{"formula": "C16H14N2O6S2", "sg": "P2_1/c", "xc": "r²SCAN+rVV10", "hull distance [meV/atom]": 266, "cohesive energy (E_coh) [eV atom⁻¹]": 4.98, "density [g/cm^3]": 1.63}
{"formula": "P21/m ZrS3(001) on Pnma Sr3SiO(100)", "xc": "r²SCAN+rVV10", "work of separation [J/m^2]": 1.27, "smallest cross-interface atomic separation [angstrom]": 2.86}
{"formula": "CoFeSrSi2", "sg": "I-4m2", "xc": "DFT-r2SCAN", "V_zz at the Co nucleus [×10²¹ V/m²]": -1.94, "asymmetry parameter of the electric field gradient at Co": 0.00, "magnitude of C_Q(Co) [MHz]": 19.7, "highest Co NQR frequency [MHz]": 4.21, "V_zz at the Si nucleus [×10²¹ V/m²]": 4.29, "asymmetry parameter of the electric field gradient at Si": 0.30}
{"formula": "CaAtBr", "sg": "C2/m", "xc": "r²SCAN shifted to the HSE06 gap + spin-orbit coupling", "static refractive index n(0)": 1.96, "high-frequency dielectric constant": 3.83, "index of refraction at 589 nm": 2.03, "long-wavelength Δn": 0.032, "Δn(589 nm)": 0.041, "Abbe number": 19}
{"formula": "Pd(001)/In2O3(0001) (corundum structure)", "xc": "r²SCAN+rVV10", "interface distance d_int [angstrom]": 1.91}
{"formula": "Sc2BaSb2O", "sg": "P4/mmm", "xc": "r²SCAN+rVV10", "shear modulus [GPa]": 40.0, "E-modulus [GPa]": 98.1, "Poisson's coefficient ν": 0.23, "density [g/cm^3]": 5.44, "bulk modulus [GPa]": 54.9, "universal elastic anisotropy index": 0.79}
{"formula": "FeLa2Ba", "sg": "R3m", "xc": "BLYP", "remark": "doubtful: it includes the strain energy of another functional's geometry", "enthalpy of formation [eV atom⁻¹]": 0.1}
{"formula": "WYN3", "sg": "C2/c", "case": "N_i defect", "xc": "r²SCAN with HSE06 band edges", "remark": "further charges may be stable", "zero-phonon line for hole capture in charge state -1 [eV]": 1.82, "Franck–Condon shift for hole capture at charge -1 [eV]": 0.82, "mean phonon energy of the q → q + 1 hole-capture transition with q = -1 [meV]": 62, "lower-bound estimate of the Huang–Rhys parameter S for hole trapping in charge state -1": 13.3, "classical NMP hole-capture barrier (initial charge state -1) [eV]": 0.30, "PL peak position for radiative hole capture by the -1 charge state [eV]": 1.00}
{"formula": "RbAlF4 (rubidium tetrafluoroaluminate)", "sg": "Pmmn", "xc": "DFT-r2SCAN", "enthalpy of formation [eV atom⁻¹]": -3.7}
{"formula": "melt-quenched amorphous Ga2O3", "case": "Zn_Ga defect, site-to-site average", "xc": "DFT-HSE06", "remark": "this method missed its lab check; a learned potential made the glass", "vertical (Franck–Condon) 0 → -1 transition level above the VBM [eV]": 2.93, "E_c − E_vert(0→-1) [eV]": 0.84}
{"formula": "cubic KZnF3(100) covered by fcc Cu(100)", "xc": "r²SCAN+rVV10", "remark": "this method failed a lab check: work of separation", "work of separation [J/m^2]": 0.919}
{"formula": "GaIrCu2", "sg": "P4/mmm", "case": "193Ir Mössbauer spectroscopy", "xc": "DFT-r2SCAN", "isomer shift (IS) at the Ir site relative to Ir metal [mm/s]": -0.81}
{"formula": "NbMn2NiAs2", "sg": "Pmc21", "xc": "PBEsol+DMFT at 600 K with a fixed double counting", "spectral weight on magnetic ions normalised to the total at the poorer edge of the DMFT energy gap, assigned 0 if there is no gap or a broad band sets it [%]": 0.00}
{"formula": "CrEu6Si2S14", "sg": "P3", "xc": "DFT-r2SCAN", "occupation n_3p per S atom": 4.6, "normalized first moment of the occupied S 3p projected density of states about E_F [eV]": -2.28}
{"formula": "FeTi4Ge3", "sg": "I4/mcm", "xc": "DFT-r2SCAN", "enthalpy of formation [eV atom⁻¹]": -0.6}
{"formula": "FeAgO4", "sg": "P-1", "xc": "r²SCAN+U", "remark": "may be too low, without LO-TO splitting", "maximum phonon wavenumber [cm-1]": 1239}
{"formula": "Mg4In2Ga3", "sg": "C2/m", "xc": "DFT-r2SCAN", "average Bader charge of Mg [e]": 1.46, "average Bader charge of In [e]": -1.25, "average Bader charge of Ga [e]": -1.12}
{"formula": "Al13Mn4Si4", "sg": "F-43m", "case": "(100) face, terminated by a half layer of Al, with 2 Si, 2 Mn and Al beneath", "xc": "DFT-r2SCAN", "vacuum work function [eV]": 4.6}
{"formula": "L12 InNi3", "case": "[110] axis strained by +2%, remaining dimensions unchanged", "xc": "MACE-MPA-0 (machine-learned potential)", "remark": "without LO-TO splitting", "highest Γ-point phonon frequency [cm-1]": 223}
{"formula": "SnCo2Mg", "sg": "P4/mmm", "xc": "mBEEF", "density of states within about 0.2 eV of the Fermi energy [states/eV per atom]": 0.495, "avg. Fermi velocity v_F [10⁵ m/s]": 2.240}
{"formula": "LaPdAuGe2", "sg": "P4/nmm", "xc": "DFT-r2SCAN", "DOS(E_F) [per eV per atom]": 0.36}
{"formula": "V3Fe2O8", "sg": "Cmc2_1", "xc": "r²SCAN+U", "hull distance [meV/atom]": 20, "density [g/cm^3]": 4.74}
{"formula": "RuCoNb", "sg": "P6_3/mmc", "xc": "DFT-r2SCAN", "4d-projected local density of states at the Fermi level per eV per niobium atom": 0.44, "3d-projected local density of states at the Fermi level per eV per cobalt atom": 0.51, "4d-projected local density of states at the Fermi level per eV per ruthenium atom": 0.45}
{"formula": "GaNiZnO4", "sg": "C2/c", "xc": "r²SCAN+U", "RMS atomic displacement (Ga, a axis, 298 K) [angstrom]": 0.062, "Ga rms displacement from equilibrium along b, ⟨u_b²⟩^(1/2), at 298 K [angstrom]": 0.062, "rms displacement of Ga along c at 298 K [angstrom]": 0.059, "RMS atomic displacement (O, a axis, 298 K) [angstrom]": 0.067, "O rms displacement from equilibrium along b, ⟨u_b²⟩^(1/2), at 298 K [angstrom]": 0.067, "rms displacement of O along c at 298 K [angstrom]": 0.069}
{"formula": "Rh4MoZr5", "sg": "P4/mmm", "xc": "DFT-r2SCAN", "11 component of the elastic stiffness tensor in Voigt notation [GPa]": 229, "12 component of the elastic stiffness tensor in Voigt notation [GPa]": 162, "13 component of the elastic stiffness tensor in Voigt notation [GPa]": 119, "33 component of the elastic stiffness tensor in Voigt notation [GPa]": 269, "44 component of the elastic stiffness tensor in Voigt notation [GPa]": 37.4, "66 component of the elastic stiffness tensor in Voigt notation [GPa]": 46.0}
{"formula": "L10 NiFe", "case": "[001] axis strained uniaxially by -2.4%", "xc": "DFT-r2SCAN", "density of states within about 0.2 eV of the Fermi energy [states/eV per atom]": 0.597, "avg. Fermi velocity v_F [10⁵ m/s]": 4.996, "spin polarization ratio near the Fermi energy [%]": -51.94, "highest spin magnetic moment among all atomic sites [Bohr magnetons]": 2.855, "expt.": "unstrained Fe0.5Ni0.5 (alloy, Fm-3m): ordered moment 2.6 μB (for Fe, neutron diffraction and magnetometry)"}
{"formula": "Fe2(SeO3)3 (iron(III) selenite)", "sg": "P6_3/m", "xc": "r²SCAN+D4", "remark": "in its own antiferromagnetic order", "net magnetization [μB per atom]": 0.0}
{"formula": "InAu3Ba6", "sg": "P2_1/m", "xc": "DFT-r2SCAN", "N(E_F) including spin-orbit coupling [per eV per atom]": 0.75}
{"formula": "BaCu3SbO5", "sg": "P2/c", "xc": "DFT-r2SCAN", "density [g/cm^3]": 6.05, "signed distance to the hull of all other phases (positive above) [meV/atom]": 37, "cohesive energy (E_coh) [eV atom⁻¹]": 4.48, "electronic density of states at the Fermi level N(E_F) [per eV per atom]": 0.08}
{"formula": "Sn2Zn2Au3", "sg": "C2/m", "xc": "DFT-r2SCAN", "occupation n_5p per Sn atom": 2.6, "normalized first moment of the occupied Sn 5p projected density of states about E_F [eV]": -3.06}
{"formula": "In2PdTi", "sg": "P4/mmm", "xc": "DFT-r2SCAN", "shear modulus [GPa]": 47.6, "E-modulus [GPa]": 125, "Poisson's coefficient ν": 0.31, "density [g/cm^3]": 8.71, "bulk modulus [GPa]": 109, "universal elastic anisotropy index": 1.5}
{"formula": "TaSi", "sg": "Immm", "xc": "DFT-r2SCAN", "bulk elastic modulus [GPa]": 191}